Simulation summary

* GaSc2N3 (space group I4/mmm): r2SCAN unit cell volume 130.8 Å³, number of formula units Z 2